Computed values

We ran r2SCAN+SOC on GaTi3VSe8 (R3m) and found that its Ti orbital moment for magnetization along the c axis is 0.002 μ_B, its V orbital moment for magnetization along the c axis is -0.013 μ_B, its m_orb(Ti) for M ∥ a is -0.003 μ_B and its m_orb(V) for M ∥ a is -0.018 μ_B.

We ran LDA on LaFeCN (P4/nmm) (at 20 GPa) and found that its density of states N(E) averaged over approximately EF ± 0.2 eV is 0.378 states/eV per atom.

We ran r2SCAN on Lu2Hf2O7 (C2/m) and found that its bulk modulus (K) is 107 GPa.

We ran HSE06 on MoPt2Se5Te (Cm) (remark: doubtful: it includes the strain energy of another functional's geometry) and found that its E_f is -0.37 eV per atom.

When GaTaVO6 (P42nm) is calculated with r2SCAN+U, the density is 7.00 g/cm^3.

When a-Ga–In–Sn–O (12.8 at.% Ga, 12.8 at.% In, 12 at.% Sn and 62.4 at.% O) is calculated with r2SCAN with HSE06's shift (remark: a learned potential made the glass), the real part of the refractive index at 633 nm is 2.049.

We ran HSE06+SOC on holes in CaSi2O5 (P-1) and found that its thermoelectric power (TEP) at room temperature with doping of 1e+18 per cubic centimetre is 678 μV K⁻¹, its thermoelectric power (TEP) at room temperature with doping of 1e+19 per cubic centimetre is 480 μV K⁻¹, its thermoelectric power (TEP) at room temperature with doping of 1e+20 per cubic centimetre is 284 μV K⁻¹ and its thermoelectric power (TEP) at room temperature with doping of 1e+21 per cubic centimetre is 101 μV K⁻¹.

When SrRu2Ge3 (Cmcm) is calculated with r2SCAN, the interband ε2 at 0.5 eV is 63, the interband ε2 at 0.75 eV is 49, the interband ε2 at 1 eV is 36, the interband ε2 at 1.25 eV is 24, the interband ε2 at 1.5 eV is 17 and the interband ε2 at 2 eV is 12.

We ran r2SCAN+U+rVV10 on V3SCl7 (Cm) and found that its ΔE_hull is 29 meV atom⁻¹ and its density is 2.98 g/cm^3.

We ran G0W0@r2SCAN on PbHf4Zr3O16 (P1) (start: r²SCAN, carriers: electrons) and found that its G₀W₀ conduction-band effective mass in the light-mass direction is 3.38 m0, its maximum eigenvalue of the G0W0 electron effective mass tensor is 15.88 m0, its n-type DOS effective mass md* at the G₀W₀ level is 8.57 m0, its assured electron density-of-states effective mass (G0W0) is 8.57 m0, its Nv*K* (electrons, G_0W_0) is 1.7 and its assured G₀W₀ conduction-band complexity factor is 1.7.

We ran PBEsol+DMFT on the Sc2Rh3Ga (10-10) surface (P-3m1) (3.8 Å slab) and found that its long-time d-shell moment in the paramagnet (maximum over sites) is 0.040 μ_B, its max. d-shell μ_inst is 1.171 μ_B and its mass enhancement factor is 1.058.

When Cu4PbGeS4Se2 (Cm) is calculated with r2SCAN, the mean atomic volume is 20.7 A^3/atom.

We ran r2SCAN on CaRh6P4 (P-6m2) and found that its 11 component of the elastic stiffness tensor in Voigt notation is 342 GPa, its 12 component of the elastic stiffness tensor in Voigt notation is 138 GPa, its 13 component of the elastic stiffness tensor in Voigt notation is 169 GPa and its 33 component of the elastic stiffness tensor in Voigt notation is 287 GPa.

When ordered K0.5Na0.5CuSe (P-3m1) (under biaxial strain of -3% in the (0001) plane, other dimensions fixed) is calculated with PET-OMAD-S+D3(BJ) (machine-learned potential), the lowest zone-centre optic mode frequency (negative when imaginary) is 65.66 cm-1.

We ran r2SCAN on beta-MoB (Cmcm) and found that its principal EFG component Vzz at the Mo site is 1.58 ×10²¹ V/m², its ηQ(Mo) is 0.36, its Mo quadrupolar coupling magnitude is 0.840 MHz, its highest zero-field quadrupole resonance frequency of the Mo nuclei is 0.246 MHz, its principal EFG component Vzz at the B site is -0.18 ×10²¹ V/m² and its ηQ(B) is 0.43.

We ran r2SCAN+D3(BJ)-ATM on Sc2InN (R-3m) and found that its resistivity–mean free path product in the basal plane is 10.49 10⁻¹⁶ Ω m² and its ρλ figure of merit for c-axis transport is 27.01 10⁻¹⁶ Ω m².